We ran r2SCAN meta-GGA on Sr5Ca in Pmmn and found that its conventional cell volume (12 atoms) is 651.0 Å³.
We ran r2SCAN+rVV10 on digallium pentatelluride in C2/m and found that its unit-cell volume is 447.5 Å³, its number of atoms in the cell is 14 and its volume per atom is 31.97 Å³.
When Cs3MoF6 in P-31m is calculated with DFT (PBE), the unit cell volume (10 atoms) is 326.1 Å³.
When In6AlPAs6 in Cm is calculated with DFT (PBEsol), the cell volume V is 754.7 Å³ and the number of atoms in the cell is 28.
When KC8 in P6/mmm is calculated with DFT (PBEsol), the cell volume (9 atoms) is 111.6 Å³.
We ran r2SCAN meta-GGA on VZn5Pt3 in Imm2 and found that its unit cell volume is 255.8 Å³ and its number of atoms in the cell is 18.
When La2Ni2Cd in P4/mbm is calculated with r2SCAN+rVV10, the unit cell volume is 219.5 Å³ and the number of atoms in the cell is 10.
We ran MACE-MPA-0 (machine-learned potential) on Ba2AlAu in Amm2 and found that its volume of the conventional unit cell (Z = 2) is 286.7 Å³.
We ran r2SCAN meta-GGA on AgAuInBSe4 in I-4 and found that its unit cell volume (16 atoms) is 372.3 Å³.
We ran r2SCAN meta-GGA on Ti2NbZn in P4/mmm and found that its cell volume V (Z = 1) is 67.16 Å³.
When InGaTe3 in Cmc21 is calculated with PET-OMAD-S+D3(BJ) (machine-learned potential), the volume of the unit cell (Z = 4) is 587.0 Å³.
When Ag7ZnCr8Zr8S32 in Fmm2 is calculated with r2SCAN meta-GGA, the volume of the conventional unit cell is 4574 Å³ and the number of formula units Z is 4.
We ran r2SCAN+rVV10 on YSb3Se6 in P21/m and found that its unit cell volume is 538.2 Å³ and its number of atoms in the cell is 20.
We ran DFT-LDA on antifluorite Rb2Te in Fm-3m and found that its volume of the conventional unit cell (Z = 4) is 573.8 Å³ and its volume per atom is 47.82 Å³.
We ran PET-OMat-S (machine-learned potential) on HfMoN in Pm and found that its unit cell volume is 163.8 Å³ and its number of atoms in the cell is 12.
When NiClI in R3m is calculated with PBE+D3(BJ), the unit cell volume (hexagonal axes) is 214.3 Å³ and the number of atoms in the cell is 9.
We ran PET-OMat-S (machine-learned potential) on Al2PAs in Pmn21 and found that its unit cell volume is 177.2 Å³, its number of atoms in the cell is 8 and its volume per atom is 22.15 Å³.
When Cu2HgGeSeS3 in Cm is calculated with HSE06 hybrid DFT, the volume of the conventional unit cell is 335.4 Å³, the number of formula units Z is 2 and the volume per atom is 20.96 Å³.
We ran r2SCAN meta-GGA on NaAlSe2 in P-3m1 and found that its volume of the conventional unit cell is 83.64 Å³ and its number of atoms in the cell is 4.
We ran r2SCAN+rVV10 on PbTeS3 in Pnma and found that its cell volume V (Z = 4) is 491.8 Å³ and its volume per atom is 24.59 Å³.
We ran r2SCAN meta-GGA on CaLaMg2Co in P4/mmm and found that its cell volume is 136.4 Å³, its number of atoms in the cell is 5 and its volume per atom is 27.29 Å³.
When K2BaSrSb2 in P-4m2 is calculated with SevenNet-l3i5 (machine-learned potential), the unit-cell volume is 276.2 Å³ and the number of formula units Z is 1.
We ran r2SCAN meta-GGA on PbF4 in I4/mmm and found that its cell volume (Z = 2) is 147.1 Å³.
We ran DFT (PBEsol) on CdMg2Se2Te in Cmc21 and found that its unit cell volume (Z = 4) is 691.6 Å³.